Calculated properties

crystal	theory	remark	index of refraction at 1550 nm
non-crystalline GeTeS (atomic ratio Ge:Te:S = 27:38:35)	r2SCAN with HSE06's shift	a learned potential made the glass	3.103
amorphous Ge32As13Te55	r2SCAN with HSE06's shift	a learned potential made the glass	4.423
non-crystalline GeSeS (atomic ratio Ge:Se:S = 39:33:28)	r2SCAN with HSE06's shift	a learned potential made the glass	2.588
non-crystalline GeSbTeSe (atomic ratio Ge:Sb:Te:Se = 20:38:23:19)	r2SCAN with HSE06's shift	a learned potential made the glass	4.861
non-crystalline AsSe (atomic ratio As:Se = 47:53)	r2SCAN with HSE06's shift	a learned potential made the glass	2.887
non-crystalline AsTeS (atomic ratio As:Te:S = 14:54:32)	r2SCAN with HSE06's shift	a learned potential made the glass	4.165
non-crystalline GeTeSe (atomic ratio Ge:Te:Se = 14:11:75)	r2SCAN with HSE06's shift	a learned potential made the glass	2.744
non-crystalline GeTeS (atomic ratio Ge:Te:S = 19:74:7)	r2SCAN with HSE06's shift	a learned potential made the glass	4.154
non-crystalline GeTeS (atomic ratio Ge:Te:S = 35:30:35)	r2SCAN with HSE06's shift	a learned potential made the glass	3.305
non-crystalline GeSbSeS (atomic ratio Ge:Sb:Se:S = 33:24:24:19)	r2SCAN with HSE06's shift	a learned potential made the glass	3.957
non-crystalline SiTeSe (atomic ratio Si:Te:Se = 9:18:73)	r2SCAN with HSE06's shift	a learned potential made the glass	3.090
non-crystalline InAsSe (atomic ratio In:As:Se = 9:15:76)	r2SCAN with HSE06's shift	a learned potential made the glass	2.894
amorphous Ge30Sb17S28Se25	r2SCAN with HSE06's shift	a learned potential made the glass	3.096
non-crystalline SbTe (atomic ratio Sb:Te = 16:84)	r2SCAN with HSE06's shift	a learned potential made the glass	5.145
amorphous Ga16S46Se38	r2SCAN with HSE06's shift	a learned potential made the glass	2.449
non-crystalline GeSbTe (atomic ratio Ge:Sb:Te = 42:21:37)	r2SCAN with HSE06's shift	a learned potential made the glass	5.266